{"compound": "BaAg2GeSe2S2", "space_group": "C2", "method": "r2SCAN+rVV10", "cell volume V (Z = 2) [Å³]": 397.1}